Calculated properties

[a photodiode's simulation (drift-diffusion, with HSE06's gap and AMSET on r2SCAN's bands)] theta-Al2O3 (C2/m) (remark: for evenly absorbed light, since the calculation absorbs none): photodiode bandwidth = 1.92 GHz, saturation current density = 413.8 A/cm²
[a photodiode's simulation (drift-diffusion from r2SCAN and HSE06, with an input set by hand)] chalcopyrite zinc germanium arsenide, wavelength: 630, thickness: 500, diameter: 5, bias: 0, gap: HSE06, bands: semilocal, shift: 0.16 (remark: with an input set by hand): photodiode bandwidth = 152.91 GHz, quantum efficiency at 630 nm = 93 %, bandwidth-efficiency product = 142.00 GHz, saturation current density = 28118.9 A/cm²
[a photodiode's simulation (drift-diffusion, with HSE06's gap and AMSET on r2SCAN's bands)] orthorhombic lanthanum scandate (Pnma, No. 62): photodiode bandwidth = 1.43 GHz, bandwidth-efficiency product = 1.43 GHz, saturation current density = 358.2 A/cm², quantum efficiency at 193 nm = 100 %